First-principles data

compound, symmetry, method, result
orthorhombic GeMoZr, Pnma, r2SCAN meta-GGA, imaginary part of the dielectric constant due to interband transitions at 0.5 eV 73; imaginary part of the dielectric constant due to interband transitions at 0.75 eV 44; imaginary part of the dielectric constant due to interband transitions at 1 eV 33; imaginary part of the dielectric constant due to interband transitions at 1.25 eV 25; imaginary part of the dielectric constant due to interband transitions at 1.5 eV 22; imaginary part of the dielectric constant due to interband transitions at 2 eV 23
monoclinic Pt₂RhZn₆, C2/m, r2SCAN meta-GGA, imaginary part of the dielectric constant due to interband transitions at 3 eV 12; imaginary part of the dielectric constant due to interband transitions at 5 eV 8.5
tetragonal bismuth tetroxide, I4₁/amd, r2SCAN meta-GGA, imaginary part of the dielectric constant due to interband transitions at 3 eV 1.4; imaginary part of the dielectric constant due to interband transitions at 5 eV 4.1
La2Ni, Cmcm, r2SCAN meta-GGA, imaginary part of the dielectric constant due to interband transitions at 3 eV 11; imaginary part of the dielectric constant due to interband transitions at 5 eV 4.8
orthorhombic GeRhY, Cmcm, r2SCAN meta-GGA, imaginary part of the dielectric constant due to interband transitions at 3 eV 11; imaginary part of the dielectric constant due to interband transitions at 5 eV 8.3
Ti6PtSb2, P-62m, r2SCAN meta-GGA, imaginary part of the dielectric constant due to interband transitions at 3 eV 19; imaginary part of the dielectric constant due to interband transitions at 5 eV 9.6
monoclinic Te₄V₃, C2/m, r2SCAN meta-GGA, imaginary part of the dielectric constant due to interband transitions at 0.5 eV 16; imaginary part of the dielectric constant due to interband transitions at 0.75 eV 9.7; imaginary part of the dielectric constant due to interband transitions at 1 eV 9.2; imaginary part of the dielectric constant due to interband transitions at 1.25 eV 9.0; imaginary part of the dielectric constant due to interband transitions at 1.5 eV 10; imaginary part of the dielectric constant due to interband transitions at 2 eV 7.7
Ca4HfNb3N8, R-3m, r2SCAN meta-GGA, imaginary part of the dielectric constant due to interband transitions at 0.5 eV 15; imaginary part of the dielectric constant due to interband transitions at 0.75 eV 4.6; imaginary part of the dielectric constant due to interband transitions at 1 eV 2.2; imaginary part of the dielectric constant due to interband transitions at 1.25 eV 1.3; imaginary part of the dielectric constant due to interband transitions at 1.5 eV 0.87; imaginary part of the dielectric constant due to interband transitions at 2 eV 0.78